Simulation summary

r2SCAN run on Sc4Au3In [R-3m] finished: E_hull = 16 meV/atom, cohesive energy of the solid = 4.37 eV atom⁻¹, N(EF) = 0.62 per eV per atom, unrenormalized Sommerfeld coefficient γ0 = 11.76 mJ/(mol K²), D_calc = 9.16 g/cc, DFT+SOC formation energy = -0.800 eV atom⁻¹
r2SCAN run on SrPtGeSi2 [No. 107] finished: E_hull = 16 meV/atom, cohesive energy of the solid = 4.81 eV atom⁻¹, N(EF) = 0.29 per eV per atom, unrenormalized Sommerfeld coefficient γ0 = 3.40 mJ/(mol K²), D_calc = 7.10 g/cc, DFT+SOC formation energy = -0.671 eV atom⁻¹
r2SCAN run on NbCoP2 (niobium cobalt phosphide) [No. 62] finished: E_hull = 30 meV/atom, cohesive energy of the solid = 5.26 eV atom⁻¹, N(EF) = 0.47 per eV per atom, unrenormalized Sommerfeld coefficient γ0 = 4.44 mJ/(mol K²), D_calc = 6.58 g/cc
r2SCAN run on Ba2Mo3As3 [P-6m2] finished: E_hull = 0.0 meV/atom, cohesive energy of the solid = 4.49 eV atom⁻¹, N(EF) = 0.12 per eV per atom, unrenormalized Sommerfeld coefficient γ0 = 2.16 mJ/(mol K²), D_calc = 6.73 g/cc
r2SCAN run on Sr-Pd-Cu compound SrPd8Cu4 [No. 139] finished: E_hull = 15 meV/atom, cohesive energy of the solid = 4.09 eV atom⁻¹, N(EF) = 0.57 per eV per atom, unrenormalized Sommerfeld coefficient γ0 = 17.3 mJ/(mol K²), D_calc = 9.99 g/cc
r2SCAN run on Sc3MgIn [Cmcm] finished: E_hull = 19 meV/atom, cohesive energy of the solid = 3.53 eV atom⁻¹, N(EF) = 0.66 per eV per atom, unrenormalized Sommerfeld coefficient γ0 = 7.75 mJ/(mol K²), D_calc = 3.95 g/cc
r2SCAN run on BaCu3Rh4O12 (barium copper rhodium oxide) [No. 204] finished: E_hull = 40 meV/atom, cohesive energy of the solid = 4.57 eV atom⁻¹, N(EF) = 0.49 per eV per atom, unrenormalized Sommerfeld coefficient γ0 = 23.0 mJ/(mol K²), D_calc = 7.45 g/cc
r2SCAN run on ZrTi2AgC (zirconium titanium silver carbide) [No. 123] finished: E_hull = 91 meV/atom, cohesive energy of the solid = 5.52 eV atom⁻¹, N(EF) = 0.53 per eV per atom, unrenormalized Sommerfeld coefficient γ0 = 6.25 mJ/(mol K²), D_calc = 6.37 g/cc
r2SCAN run on Ti-W-Co compound Ti6WCo5 [No. 65] finished: E_hull = 34 meV/atom, cohesive energy of the solid = 5.29 eV atom⁻¹, N(EF) = 0.48 per eV per atom, unrenormalized Sommerfeld coefficient γ0 = 13.4 mJ/(mol K²), D_calc = 7.70 g/cc, DFT+SOC formation energy = -0.311 eV atom⁻¹
r2SCAN run on Pd-Cu-Au compound Pd5Cu5Au2 [No. 12] finished: E_hull = 33 meV/atom, cohesive energy of the solid = 4.01 eV atom⁻¹, N(EF) = 0.38 per eV per atom, unrenormalized Sommerfeld coefficient γ0 = 10.7 mJ/(mol K²), D_calc = 12.28 g/cc, DFT+SOC formation energy = -0.109 eV atom⁻¹
r2SCAN run on Hf-Rh-Pd-Al compound Hf3RhPd2Al3 [No. 189] finished: E_hull = 21 meV/atom, cohesive energy of the solid = 5.64 eV atom⁻¹, N(EF) = 0.59 per eV per atom, unrenormalized Sommerfeld coefficient γ0 = 12.51 mJ/(mol K²), D_calc = 10 g/cc, DFT+SOC formation energy = -0.802 eV atom⁻¹
r2SCAN run on Mg-Zr-Ag compound Mg2ZrAg [No. 123] finished: E_hull = 51 meV/atom, cohesive energy of the solid = 3.06 eV atom⁻¹, N(EF) = 0.48 per eV per atom, unrenormalized Sommerfeld coefficient γ0 = 4.52 mJ/(mol K²), D_calc = 5.07 g/cc